UN | experimental | Sommerfeld coefficient 48 mJ/(mol K²)
Ce0.9La0.1Ru2Si2 (zero field, antiferromagnetic state) | experimental | Sommerfeld coefficient 650 mJ/(mol K²)
PrAg2In (heavy-fermion low-temperature C/T) | experimental | Sommerfeld coefficient 6500 mJ/(mol K²)
UIr (P21, monoclinic PdBi type) | experimental | Sommerfeld coefficient 49 mJ/(mol K²)
Ta (bcc) | experimental | Sommerfeld coefficient 5.9 mJ/(mol K²)
Ce0.95La0.05Ru2Si2 (zero field) | experimental | Sommerfeld coefficient 500 mJ/(mol K²)
Ti0.5Nb0.5 | experimental | Sommerfeld coefficient 11 mJ/(mol K²)
Nb0.62Pt0.38 | experimental | Sommerfeld coefficient 3.4 mJ/(mol K²)